Calculated properties

Crystal	Symmetry	System	Functional	Remark	Result
Ni₂CoMn	P4/mmm, no. 123	-	r2SCAN	-	plasma frequency 6.32 eV; root-mean-square Fermi velocity 5.93 ×10⁵ m/s; ρ0λ product 8.42 ×10⁻¹⁶ Ω m²; minimum plasma frequency 6.23 eV; maximum Drude plasma frequency 6.50 eV; resistivity–mean free path product along the best axis 7.90 ×10⁻¹⁶ Ω m²
NbY₃Rb₃S₈	R3̄m, no. 166	-	r2SCAN+rVV10 shifted to the HSE06 gap	-	refractive index for 589 nm light polarised normal to the c axis 2.37; index of refraction along c at a wavelength of 589 nm 2.17
AgZnAu₁₀	C2/m, no. 12	-	PBEsol	-	density of states within about 0.4 eV of the Fermi energy 0.282 states/eV per atom; polycrystalline shear modulus in the Voigt-Reuss-Hill approximation 29.76 GPa; aggregate Young's modulus Y (VRH) 84.22 GPa; Γ-point frequency of the computational cell's topmost phonon branch 164.8 1/cm; ΔE_mix vs. Cmmm Au₅Ag and Cmmm Au₅Zn -0.757 meV/atom; Hill-averaged Poisson ratio 0.415
orthorhombic perovskite NbEuO₃	-	-	r2SCAN	-	colour parameter L* 60; colour parameter a* 12; colour coordinate b* 55; CIE 1976 a,b chroma 57
Bi₂Zr₃As	Cmcm, no. 63	-	PBEsol	-	cell volume per atom 22.5 Å³ per atom
CsBeP	P4/nmm	-	r2SCAN+rVV10	-	real part ε1 of the complex permittivity for 633 nm light 4.9; ε2 at 633 nm 1.4
CoTa₄Si	P4/mcc, no. 124	-	r2SCAN	-	density of states at the Fermi energy including spin-orbit interaction 0.68 per eV per atom; cohesive energy Ec including the spin-orbit interaction 6.97 eV atom⁻¹
SrZrP2O8	P-1	Y substituting for Zr, 1 in 4	HSE06	-	theoretical maximum gap around the Fermi energy 4.549 eV; theoretical HOMO-LUMO gap 1.484 eV; total magnetization of the cell 1 μB; maximum atom-resolved spin moment 0.545 μB
MgZn2O3	I4/mmm	-	rigid-ion Morse (force field)	-	cell volume per atom 9.2 Å³ per atom
Y₃AsTe₂	Immm, no. 71	-	r2SCAN+rVV10	-	C_abs/V of a small sphere in water (400–700 nm) 12 μm²/μm³; C_abs/V of a small sphere in water (700–1350 nm) 20 μm²/μm³
fcc Ca	-	uniaxial [111] strain of +3%, laterally clamped	MEAM (force field)	-	strain energy 3.612 meV/atom; σ (uniaxial, tension positive) 0.856 GPa
CaAgMgSi2	I-4m2	-	HISS	-	bulk modulus B0 68 GPa
Y₂Ra₃O₅Cl₂	I4/mmm, no. 139	-	r2SCAN shifted to the HSE06 gap	-	refractive index in the long-wavelength limit 1.89; ion-clamped dielectric constant 3.57; index of refraction n for 589 nm light 1.92; birefringence in the long-wavelength limit 0.005; Δn(589 nm) 0.005; Abbe value 41
lacunar spinel V₄GaSe₈	F4̄3m, no. 216	-	r2SCAN	-	modulus of rigidity 42.5 GPa; tensile modulus 106 GPa; Poisson's ratio ν 0.24; ρ_calc 5.66 g/cm3; hydrostatic bulk modulus 68.3 GPa; universal anisotropy 0.13
AgCu2InF8	I-4	-	r2SCAN+U	-	Js 0.15 T
Ga₂InAgBr₈	P3̄, no. 147	-	r2SCAN+rVV10	-	mean Bader effective charge QB of Ag 0.55 e; mean Bader effective charge QB of In 0.81 e; mean Bader effective charge QB of Ga 1.39 e; mean Bader effective charge QB of Br -0.52 e
ordered PtSe₀.₇₅S₀.₂₅	Pm3̄m, no. 221	-	HSE06	-	density of states within about 0.4 eV of the Fermi energy 0.370 states/eV per atom
Sn₃P₂Se₆	P3̄, no. 147	-	r2SCAN+rVV10	-	nearest-neighbour P–Se distance 2.28 Å; nearest-neighbour Sn–Se distance 2.96 Å; nearest-neighbour Sn–P distance 2.97 Å
Cd₂BiNaCl₈	P2/m, no. 10	-	r2SCAN+rVV10	-	occupied Cl 3p band center relative to the valence band maximum -1.62 eV
TbCsS₂	P6₃/mmc, no. 194	-	r2SCAN and r2SCAN+rVV10	-	low-frequency dielectric constant 11.5
RuY₃Br₃	P2₁/m, no. 11	-	r2SCAN+rVV10	-	mean Bader effective charge QB of Y 1.61 e; mean Bader effective charge QB of Ru -2.41 e; mean Bader effective charge QB of Br -0.81 e
(112̄0) Sn₂Zn₂LaMg₂ surface	R3̄m, no. 166	7.0 Å thick film	HSE06	-	theoretical bandgap energy 0.00 eV
PdLaSi₃	P2/m, no. 10	-	r2SCAN	-	La 5d partial density of states at the Fermi level per eV per La atom 0.42; La 4f partial density of states at the Fermi level per eV per La atom 0.062; Pd 4d partial density of states at the Fermi level per eV per Pd atom 0.12; Si 3p partial density of states at the Fermi level per eV per Si atom 0.20
InBiCa₂O₆	R3̄, no. 148	-	r2SCAN	-	me* (∥ ab) 0.55 mₑ; effective electron mass in the c direction 0.35 mₑ
Ag₂SrSiSe₄	I222, no. 23	-	r2SCAN + spin-orbit coupling	The undoped crystal's own electrons and holes change the coefficient by 10 μV/K or more up to 10¹⁸ per cm³ at 900 K, and the second set's often at heavier doping and lower temperature too. Those values hang on the gap, and on giving electrons and holes the same relaxation time. r2SCAN usually makes a gap too narrow. HSE06 gives these bands a gap of 0.97 eV	thermopower S (undoped, T = 300 K) -205 μV/K; thermopower S (undoped, T = 600 K) -106 μV/K; thermopower S (undoped, T = 900 K) -69 μV/K
RuCr₃Sr₈O₁₆	I422, no. 97	-	r2SCAN	-	mean Ru spin magnetic moment including the spin polarization it induces 2.58 μB
Al₃Ni₄Si	R3, no. 146	-	r2SCAN	-	theoretical bandgap energy 0.00 eV
Sn₂Be₂As₃P	C2, no. 5	-	HSE06	-	theoretical direct gap Eg^dir 1.54 eV; theoretical band-gap energy (incl. SOC) 1.26 eV; theoretical SOC-corrected minimum direct gap 1.44 eV
SnGeVO₆	P4₂nm, no. 102	-	r2SCAN+U	-	TN 15 K; TMF 19 K; Weiss temperature -16 K; energy width of the spin-wave spectrum 11 meV; maximum magnon velocity v_max 6.0 km/s; lowest magnon velocity 3.3 km/s
CuMgSrSi₂	I4̄m2, no. 119	-	r2SCAN	-	nearest-neighbour spacing d(Si–Si) 2.39 Å; nearest-neighbour Cu–Si distance 2.61 Å; nearest-neighbour Mg–Si distance 2.61 Å; nearest-neighbour Sr–Si distance 3.25 Å
HfBaP₂	R3̄m, no. 166	-	r2SCAN	-	ΔEf -1.32 eV atom⁻¹
ScCoSi	P4/nmm	-	r2SCAN	-	average energy of a set of vacancies 2.31 eV